We ran rev-vdW-DF2 on Sn4O7(NO3)2 [No. 4] and found that its unit cell volume is 492.5 Å³ and its number of atoms in the cell is 38.